DFT results

We ran r2SCAN on nickel bismuth arsenide (Ni2BiAs) (Pbcm) and found that its color coordinate L* is 80, its a* is 3, its CIE b* is 9 and its CIE 1976 a,b chroma is 9.

We ran r2SCAN on the La-Pt-Au-Sn compound La2Pt4AuSn3 (P-4m2) and found that its bulk resistivity times mean free path along the axis where the product is largest is 46.2 ×10⁻¹⁶ Ω m².

When zinc-blende MgSe is calculated with r2SCANh, the computed band gap is 3.9 eV. When MgSe (F-43m) is measured, the band gap is 4.0 eV (zincblende).

We ran r2SCAN+U on calcium uranium oxide (Ca2U2O7) (P-1) and found that its average net Bader charge per Ca atom is 1.63 e, its average net Bader charge per U atom is 2.80 e and its average net Bader charge per O atom is -1.27 e.

We ran EAM (force field) on the Ni-Cu-Al compound NiCuAl2 (I-4m2) (remark: doubtful: it relaxed to a cell whose proportions differ from the given one's by over 8%) and found that its elastic tensor component C44 is 43.42 GPa and its Hill-averaged Poisson ratio is 0.348.

When MnLi4OF5 (C2/m) is calculated with r2SCAN+U, the dNN(Li–F) is 1.85 Å and the dNN(Mn–O) is 1.86 Å.

When strontium bismuth iron oxide (Sr2BiFeO6) (P21/c) is calculated with r2SCAN+U, the electron effective mass along a direction 8° from the reciprocal axis c* is 0.59 m0, the electron effective mass along a direction 8° from [100] is 0.66 m0 and the electron effective mass along the b axis is 0.71 m0.

When V2C on AlGaSb2(110) is calculated with r2SCAN with HSE06 band edges (remark: this method failed its lab check), the n-SBH is 0.35 eV and the p-SBH is 0.50 eV.

When CrCl2F (Immm) is calculated with r2SCAN+U+rVV10, the computed direct gap Eg^dir is 2.64 eV.

When electrons in Ba3Bi2O6 (P-1) is calculated with HSE06 + SOC, the maximum power factor divided by relaxation time at 300 K is 5.3 ×10¹⁰ W/(m K² s), the maximum power factor divided by relaxation time at 600 K is 4.9 ×10¹⁰ W/(m K² s) and the maximum power factor divided by relaxation time at 900 K is 5.3 ×10¹⁰ W/(m K² s).

We ran PBEsol on the Mn-Cu compound MnCu2 (P21/m) and found that its D_calc is 8.560 g cm⁻³, its nearest-neighbor distance averaged over all atoms is 2.485 Å, its a-axis lattice constant is 3.730 Å, its unit-cell parameter b is 3.541 Å, its cell length c is 5.662 Å and its angle β between the conventional lattice vectors a and c is 109.2 degrees.

We ran r2SCAN on the (001) Sr3B2S6 surface (C2/c) (S-terminated, with Sr beneath) and found that its γ_surf is 0.3 J m⁻².

When the La-Ir-Rh compound LaIrRh (Imma) is calculated with PBEsol+DMFT, the largest long-lived d-shell local moment in the paramagnetic state is 0.051 μ_B, the largest instantaneous d-shell magnetic moment is 1.247 μ_B and the quasiparticle mass renormalisation is 1.052.

We ran HSE06 on C21H15NO8 (P1) and found that its computed direct gap Eg^dir is 3.71 eV and its computed electronic band gap Eg with SOC included is 3.60 eV.

We ran r2SCAN on scandium rhodium silicide (Sc3RhSi3) (C2/m) and found that its shear modulus is 77.0 GPa, its E is 191 GPa, its Poisson ratio is 0.24, its D_calc is 4.40 g cm⁻³, its inverse volume compressibility is 122 GPa and its universal anisotropic index is 0.13.

We ran LDA on UFeS3 (Cmcm) (+0.8% uniaxial strain along [001]) and found that its V/N is 16 A^3/atom.

When the V(O) defect in C13H20N2O (P-1) is calculated with r2SCAN+rVV10 with HSE06 band edges (remark: further charges may be stable), the zero-phonon energy for hole capture at a centre of charge -1 is 3.18 eV, the reorganization energy for hole capture by the q = -1 defect is 0.54 eV, the average vibrational quantum for hole capture by a center of charge -1 is 137 meV, the classical activation barrier to radiationless hole capture at a centre of charge -1 is 3.22 eV, the PL band maximum ħω_max for radiative capture of a VBM hole in charge state -1 is 2.64 eV and the emission linewidth at 300 K for hole capture by the -1 charge state is 0.64 eV.

We ran r2SCAN on Fe2GeSi (P4/mmm) and found that its unscreened plasma energy of the conduction electrons is 3.80 eV, its lowest principal unscreened plasma frequency is 3.65 eV, its lowest plasmon excitation energy is 23.13 eV, its αs (opaque sample) is 48 %, its T_vis of a 10 nm film is 22 % and its hyperbolic window width is 0.00 eV.

We ran r2SCAN + SOC on SiAsS3 (C2/m) and found that its S (undoped, highest-σ direction, 900 K) is 666 μV/K and its undoped Seebeck coefficient along the second-best conducting direction at 900 K is -524 μV/K.

We ran DD-r2SCANH on cyclohexaselenium (Se) and found that its computed band gap is 2.3 eV. In experiments on it, the band gap is 1.9 eV (rhombohedral (Se6 rings)).

We ran PBEsol on Sr2Ca2SbBiO (I4mm) (-1% uniaxial deformation along [001]) and found that its lowest zone-center optical phonon frequency (negative if imaginary) is 63.68 cm⁻¹.

When rubidium thallium copper iodide (RbTlCu2I4) (I222) is calculated with PBEsol, the directionally averaged hole effective mass (harmonic mean) is 5.643 m0 and the highest Γ-point phonon frequency of the simulation cell is 265.1 cm⁻¹.

When the La-Y-Al compound LaY5Al4 (P4/mmm) is calculated with mBEEF (remark: doubtful: it includes the strain energy of another functional's geometry), the heat of formation is -0.4 eV/atom.

When magnesium hydride (MgH2) (Pbca) is calculated with r2SCAN+rVV10, the shear modulus is 39 GPa and the E is 96 GPa.

We ran r2SCAN on Hg6S3SeTe2 (P3m1) and found that its lowest zone-center optical phonon frequency (negative if imaginary) is 14.04 cm⁻¹.

When the Y-Cu-Ag-Sn compound Y3CuAg2Sn3 (P-62m) is calculated with vdW-DF3-opt1 (remark: doubtful: it includes the strain energy of another functional's geometry), the heat of formation is -0.6 eV/atom.

When yttrium iron oxide (Y3FeO6) (Cmc21) is calculated with r2SCAN+U, the energy above the convex hull is 16 meV per atom and the D_calc is 5.22 g cm⁻³.

We ran HSE06 on GaKAs2O7 (P-1) and found that its ε_inf is 2.82, its refractive index (RI) is 1.68, its birefringence is 0.039, its electronic zero-frequency reflectivity R(0) is 0.064 and its optical polarizability is 13.7 Å³ per formula unit.

We ran HSE06 on the (114) surface of HfZrO4 (I41/a) (ending in 4 O over HfZr, from the bulk band edges) and found that its E_vac − E_CBM is 3.0 eV.

We ran r2SCAN on Cd4HgSeTe4 (I-4) (+2.4% uniaxial strain along [110], other dimensions held) and found that its lowest zone-center optical phonon frequency (negative if imaginary) is 32.00 cm⁻¹.

When UCm2N4 (Pbam) is calculated with r2SCAN, the b-axis hole effective mass is 1.4 m0, the hole mass along the a-axis is 1.5 m0 and the effective hole mass along the crystallographic c axis is 2.2 m0.

When ThCoGa (P-62m) is calculated with r2SCAN, the superconducting pairing gap is 0.12 meV, the London magnetic penetration depth is 76 nm, the coherence length ξ is 410 nm, the electronic heat capacity coefficient renormalised by electron-phonon coupling is 6.8 mJ/(K² mol of formula units), the spin-summed density of states at the Fermi energy is 0.65 per eV per atom and the plasma energy ħω_p is 3.2 eV.